Simulation summary

inverse spinel CuGa2O4 (Imma), (101) surface, ending in half a plane of Cu over Ga by r2SCAN => perpendicular relaxation of the outermost copper atoms away from the slab's central plane -0.39 Å
SnGeS2Se2, sheet by PBEsol => lowest optical phonon frequency at Γ (imaginary shown as negative) 75.93 1/cm
K2SnGeCl6 (R3) by r2SCAN+rVV10 => distance to the convex hull 56 meV atom⁻¹, atomisation energy per atom 3.28 eV atom⁻¹, mass density 2.56 g cm⁻³, formation enthalpy with spin-orbit coupling -1.556 eV atom⁻¹
a-(Ta2O5)0.471(SiO2)0.279(TeO2)0.25 by r2SCAN (remark: a learned potential made the glass) => static dielectric constant 13.694
CuScSeTe (R3m, rhombohedral) by WC (remark: doubtful: the gap is so narrow that the bands may be crossed or inverted) => calculated E_g 0.10 eV
OII-HfO2 by GW (G₀W₀@HSE06) => onset of the high-absorption region (α ≥ 10/μm) 6.874 eV, spectral reflectance at 589 nm 14.03 %, real refractive index (589 nm) 2.198, Im(ñ) at 589 nm 0.000, real refractive index (193 nm) 2.740, Im(ñ) at 193 nm 0.039; vs experiment: HfO2 (phase not stated): refractive index = 2.08 (at 600 nm, 298 K)
Cu2InBSe4 (I-42m, tetragonal) by r2SCAN, Reuss's bound at 300 K => bulk modulus (Reuss bound) at 300 K calculated with r²SCAN 72.9 GPa
NiCu5 (C2/m, monoclinic) by r2SCAN => calculated E_g 0.00 eV
Ni9Sn2S2 (I-4m2, tetragonal) by r2SCAN => total DOS at the Fermi energy calculated with SOC 0.54 per eV per atom
cubic CdS(100)/cubic CuI(100), coincidence cell 2 by r2SCAN+rVV10 with dielectric-dependent hybrid r2SCAN band edges (remark: not checked against measurements) => valence-band offset (film minus the substrate) -1.71 eV, conduction-band offset (film minus the substrate) -2.05 eV
Li13Sn5 (P-3m1, trigonal) by r2SCAN => optical reflectivity R at 450 nm 38 %, optical reflectivity R at 550 nm 32 %, optical reflectivity R at 633 nm 35 %, optical reflectivity R at 650 nm 36 %
Ag7O8(NO3) (Fmm2) by r2SCAN => unscreened intraband plasma energy 2.28 eV, unscreened plasma energy (minimum over polarisation directions) 2.10 eV, ħω of the lowest plasmon 4.84 eV, spectral width of the transmission window above the plasmon 0.00 eV, α_s (opaque sample) 62 %, VLT (10 nm film) 37 %
PdNiInSn (F-43m, cubic) by HSE06 (remark: doubtful: it includes the strain energy of another functional's geometry) => formation energy per atom -0.36 eV atom⁻¹
Na2YbCdSb2(011) surface (Pmc2_1, orthorhombic), Na termination above Na and Sb by r2SCAN+rVV10 => vacuum work function 2.36 eV
HfZrC (Pmn21), on the lattice of HfTiC by PBEsol => calculated E_g 0.00 eV
ordered MgSnAs1.5P0.5 (C2, monoclinic), antimony dopant on a tin site (Sb(Sn)) by r2SCAN+rVV10 with HSE06 band edges => (+/0) level relative to the valence band maximum 1.21 eV, (+/0) level's depth below the conduction band minimum 0.28 eV